First-principles data

TiW2SiB4 (space group Pmmm) was studied in GGA-PBE, where its E_f equals -0.51 eV per atom.

tetragonal LiTmSn₂ (space group P4/mmm) was studied in r²SCAN, where its E_f equals -0.47 eV per atom.

Within r²SCAN, tetragonal PdAu₂Zn (space group P4/mmm) is found to have an E_f of -0.31 eV per atom.

orthorhombic KIn₂F₇ (space group Cmmm) was studied in r²SCAN, where its E_f equals -2.91 eV per atom.

orthorhombic NaVO₃ (space group Cmcm) was studied in r²SCAN, where its E_f equals -2.49 eV per atom. In experiments on NaVO3 (monoclinic, C2/c), the formation enthalpy is -1191.6 kJ/mol (298 K).

rhombohedral Tl₃AsTe₃ (space group R3m) was studied in r2SCAN+rVV10, where its E_f equals -0.17 eV per atom.

Within HSE, orthorhombic SnO₂ (space group Imm2) is found to have an E_f of -1.47 eV per atom. Experiment gives SnO2 (tetragonal, P42/mnm) a formation enthalpy of -580.7 kJ/mol (298 K).

trigonal Y₂SI₂ (space group P-3m1) was studied in DFT-LDA, where its E_f equals -1.77 eV per atom.

cubic ordered MgSe₀.₇₅S₀.₂₅ (space group Pm-3m) was studied in GGA-PBEsol, where its E_f equals -1.31 eV per atom.

Within r2SCAN+U, monoclinic Li₂Mo₃F₁₂ (space group P2₁/c) is found to have an E_f of -2.82 eV per atom.

tetragonal ZnBeO₂ (space group I-42d) was studied in r²SCAN, where its E_f equals -2.26 eV per atom.

monoclinic NaFe₁₁O₁₆ (space group Cm) was studied in r2SCAN+U, where its E_f equals -1.66 eV per atom.

triclinic Hg₂Mo₂O₇ (space group P-1) was studied in r²SCAN, where its E_f equals -1.61 eV per atom.

monoclinic Cr₅F₁₃ (space group P2₁/m) was studied in r2SCAN+U, where its E_f equals -2.90 eV per atom.

Ni3In2Pb (space group P6/mmm) was studied in r²SCAN, where its E_f equals -0.13 eV per atom.

monoclinic NiP₂S₆ (space group P2) was studied in r2SCAN+rVV10, where its E_f equals -0.23 eV per atom.

Within r²SCAN, CsTeO3 (space group Fm-3m) is found to have an E_f of -1.12 eV per atom.

rhombohedral Co₂MnMoO₆ (space group R3) was studied in r2SCAN+U, where its E_f equals -1.68 eV per atom.

Within r²SCAN, orthorhombic Gd₂Mg₃Tl₃ (space group Fmmm) is found to have an E_f of -0.28 eV per atom.

orthorhombic Nb₆Cu₄Ga₃ (space group P2₁2₁2₁) was studied in r²SCAN, where its E_f equals -0.24 eV per atom.

tetragonal TlAuSe₂ (space group P4/mbm) was studied in HSE, where its E_f equals -0.24 eV per atom.

Within GGA-PBE, tetragonal Sn₃Sb₂Te₃ (space group P4/mmm) is found to have an E_f of -0.17 eV per atom.

Within MACE-MPA-0 (machine-learned potential), cubic Ge₂Si (space group Fm-3m) is found to have an E_f of 0.37 eV per atom.

Within r2SCAN+rVV10, LiMnSb (space group P4/nmm) is found to have an E_f of -0.47 eV per atom.

WTiSi2 (space group P-6m2) was studied in DFT-LDA, where its E_f equals -0.35 eV per atom.

tetragonal Ti₂CuGa (space group P4/mmm) was studied in GGA-PBE, where its E_f equals -0.28 eV per atom.

Within r²SCAN, orthorhombic Sc₂Pt₃Si₂ (space group Pbam) is found to have an E_f of -1.27 eV per atom.

tetragonal ThUBiN (space group P4/nmm) was studied in r²SCAN, where its E_f equals -1.09 eV per atom.

Within r²SCAN, PaPtCd (space group P-62m) is found to have an E_f of -0.63 eV per atom.

C15 SrPt₂ was studied in LDA+SOC (remark: doubtful: it includes the strain energy of another functional's geometry), where its E_f equals -0.85 eV per atom.

rhombohedral LiAgCl₃ (space group R3c) was studied in PET-MAD-S 1.6 (machine-learned potential), where its E_f equals -1.12 eV per atom.

tetragonal CrNb₄Te₄ (space group I4/m) was studied in r²SCAN, where its E_f equals -0.39 eV per atom.